{"compound": "Pd2AuF6", "space_group": "C2/m", "method": "r²SCAN+rVV10", "single-crystal elastic constant C44 [GPa]": 8.6, "single-crystal elastic constant C55 [GPa]": 16.3, "single-crystal elastic constant C66 [GPa]": 18.7, "single-crystal elastic constant C15 [GPa]": 18.3, "single-crystal elastic constant C25 [GPa]": -2.3, "single-crystal elastic constant C35 [GPa]": 2.0}
{"compound": "Hf2ON2", "space_group": "P1", "method": "r2SCAN", "single-crystal elastic constant C11 [GPa]": 378, "single-crystal elastic constant C12 [GPa]": 151, "single-crystal elastic constant C13 [GPa]": 151, "single-crystal elastic constant C22 [GPa]": 374, "single-crystal elastic constant C23 [GPa]": 154, "single-crystal elastic constant C33 [GPa]": 372}
{"compound": "ZrTiN", "space_group": "C2/m", "method": "r2SCAN", "single-crystal elastic constant C44 [GPa]": 98.0, "single-crystal elastic constant C55 [GPa]": 63.3, "single-crystal elastic constant C66 [GPa]": 99.2, "single-crystal elastic constant C25 [GPa]": -6.7, "single-crystal elastic constant C35 [GPa]": -41.3}
{"compound": "KCuZrF7", "space_group": "Cmcm", "method": "r2SCAN", "single-crystal elastic constant C44 [GPa]": 21.3, "single-crystal elastic constant C55 [GPa]": 13.7, "single-crystal elastic constant C66 [GPa]": 11.3}
{"compound": "Ca2Pd3O8", "space_group": "C2/m", "method": "r2SCAN", "single-crystal elastic constant C46 [GPa]": -2.8}
{"compound": "metanatrolite (Na2Al2Si3O10)", "space_group": "C2", "method": "r2SCAN", "single-crystal elastic constant C44 [GPa]": 35.0, "single-crystal elastic constant C55 [GPa]": 41.6, "single-crystal elastic constant C66 [GPa]": 32.7, "single-crystal elastic constant C15 [GPa]": -3.1, "single-crystal elastic constant C25 [GPa]": 2.8, "single-crystal elastic constant C35 [GPa]": 1.7}
{"compound": "C10H8CuN2O6V2", "space_group": "P-1", "method": "r²SCAN+rVV10", "single-crystal elastic constant C11 [GPa]": 65.2, "single-crystal elastic constant C12 [GPa]": 16.9, "single-crystal elastic constant C13 [GPa]": 23.0, "single-crystal elastic constant C22 [GPa]": 39.0, "single-crystal elastic constant C23 [GPa]": 17.2, "single-crystal elastic constant C33 [GPa]": 40.6}
{"compound": "MgHfIrPt", "space_group": "I-4m2", "method": "r2SCAN", "single-crystal elastic constant C11 [GPa]": 266, "single-crystal elastic constant C12 [GPa]": 137, "single-crystal elastic constant C13 [GPa]": 156, "single-crystal elastic constant C33 [GPa]": 278, "single-crystal elastic constant C44 [GPa]": 105, "single-crystal elastic constant C66 [GPa]": 113}
{"compound": "Ca3La2N4", "space_group": "C2/m", "method": "r2SCAN", "single-crystal elastic constant C44 [GPa]": 25.7, "single-crystal elastic constant C55 [GPa]": 35.2, "single-crystal elastic constant C66 [GPa]": 28.9, "single-crystal elastic constant C15 [GPa]": 3.2, "single-crystal elastic constant C25 [GPa]": 14.9, "single-crystal elastic constant C35 [GPa]": 34.7}
{"compound": "Y2O2(SO4)", "space_group": "C2/c", "method": "r2SCAN", "single-crystal elastic constant C46 [GPa]": -2.0}
{"compound": "ScIr4Sn6", "space_group": "I-42m", "method": "r2SCAN", "single-crystal elastic constant C11 [GPa]": 236, "single-crystal elastic constant C12 [GPa]": 88.6, "single-crystal elastic constant C13 [GPa]": 92.3, "single-crystal elastic constant C33 [GPa]": 245, "single-crystal elastic constant C44 [GPa]": 61.5, "single-crystal elastic constant C66 [GPa]": 37.1}
{"compound": "Y2HfAs3", "space_group": "P-3m1", "method": "r2SCAN", "single-crystal elastic constant C11 [GPa]": 180, "single-crystal elastic constant C12 [GPa]": 47.8, "single-crystal elastic constant C13 [GPa]": 64.3, "single-crystal elastic constant C33 [GPa]": 166, "single-crystal elastic constant C44 [GPa]": 83.5, "single-crystal elastic constant C14 [GPa]": 25.3}
{"compound": "YCu6Al6", "space_group": "Immm", "method": "r2SCAN", "single-crystal elastic constant C11 [GPa]": 226, "single-crystal elastic constant C12 [GPa]": 61.4, "single-crystal elastic constant C13 [GPa]": 75.6, "single-crystal elastic constant C22 [GPa]": 280, "single-crystal elastic constant C23 [GPa]": 41.1, "single-crystal elastic constant C33 [GPa]": 258}
{"compound": "C16H28N2O5", "space_group": "P1", "method": "r²SCAN+rVV10", "single-crystal elastic constant C11 [GPa]": 19.7, "single-crystal elastic constant C12 [GPa]": 8.6, "single-crystal elastic constant C13 [GPa]": 11.1, "single-crystal elastic constant C22 [GPa]": 24.6, "single-crystal elastic constant C23 [GPa]": 8.7, "single-crystal elastic constant C33 [GPa]": 28.5}
{"compound": "Ti3Fe5P4", "space_group": "Pm", "method": "r2SCAN", "single-crystal elastic constant C44 [GPa]": 128, "single-crystal elastic constant C55 [GPa]": 109, "single-crystal elastic constant C66 [GPa]": 113, "single-crystal elastic constant C15 [GPa]": 4.7, "single-crystal elastic constant C25 [GPa]": 15.1, "single-crystal elastic constant C35 [GPa]": -3.7}
{"compound": "Sr2NiRh4As3", "space_group": "P-4m2", "method": "r2SCAN", "single-crystal elastic constant C11 [GPa]": 174, "single-crystal elastic constant C12 [GPa]": 94.8, "single-crystal elastic constant C13 [GPa]": 103, "single-crystal elastic constant C33 [GPa]": 183, "single-crystal elastic constant C44 [GPa]": 55.3, "single-crystal elastic constant C66 [GPa]": 47.0}
{"compound": "C6H4BrNO2Pb", "space_group": "C2/c", "method": "r²SCAN+rVV10", "single-crystal elastic constant C11 [GPa]": 22.7, "single-crystal elastic constant C12 [GPa]": 11.7, "single-crystal elastic constant C13 [GPa]": 11.7, "single-crystal elastic constant C22 [GPa]": 37.5, "single-crystal elastic constant C23 [GPa]": 11.3, "single-crystal elastic constant C33 [GPa]": 19.1}
{"compound": "TiFeAl5", "space_group": "P4/mmm", "method": "r2SCAN", "single-crystal elastic constant C11 [GPa]": 224, "single-crystal elastic constant C12 [GPa]": 42.3, "single-crystal elastic constant C13 [GPa]": 64.7, "single-crystal elastic constant C33 [GPa]": 210, "single-crystal elastic constant C44 [GPa]": 81.8, "single-crystal elastic constant C66 [GPa]": 69.5}
{"compound": "Sr2LaSbO6", "space_group": "P21/c", "method": "r2SCAN", "single-crystal elastic constant C11 [GPa]": 197, "single-crystal elastic constant C12 [GPa]": 113, "single-crystal elastic constant C13 [GPa]": 80.2, "single-crystal elastic constant C22 [GPa]": 211, "single-crystal elastic constant C23 [GPa]": 75.5, "single-crystal elastic constant C33 [GPa]": 226}
{"compound": "La2MgMoO6", "space_group": "P21/c", "method": "r²SCAN+U", "single-crystal elastic constant C11 [GPa]": 263, "single-crystal elastic constant C12 [GPa]": 133, "single-crystal elastic constant C13 [GPa]": 106, "single-crystal elastic constant C22 [GPa]": 213, "single-crystal elastic constant C23 [GPa]": 95.6, "single-crystal elastic constant C33 [GPa]": 264}
{"compound": "LaCoB5O10", "space_group": "P21/c", "method": "r²SCAN+U", "single-crystal elastic constant C46 [GPa]": -0.5}
{"compound": "Y6IrSe5", "space_group": "C2/m", "method": "r2SCAN", "single-crystal elastic constant C44 [GPa]": 48.9, "single-crystal elastic constant C55 [GPa]": 47.9, "single-crystal elastic constant C66 [GPa]": 40.1, "single-crystal elastic constant C15 [GPa]": -8.6, "single-crystal elastic constant C25 [GPa]": 12.0, "single-crystal elastic constant C35 [GPa]": 2.2}
{"compound": "AgSO3", "space_group": "P21/c", "method": "r2SCAN", "single-crystal elastic constant C44 [GPa]": 7.2, "single-crystal elastic constant C55 [GPa]": 5.5, "single-crystal elastic constant C66 [GPa]": 4.4, "single-crystal elastic constant C15 [GPa]": 2.1, "single-crystal elastic constant C25 [GPa]": 3.6, "single-crystal elastic constant C35 [GPa]": -1.0}
{"compound": "L21 HfMnRh2", "method": "r2SCAN", "single-crystal elastic constant C11 [GPa]": 259, "single-crystal elastic constant C12 [GPa]": 153, "single-crystal elastic constant C44 [GPa]": 95.3}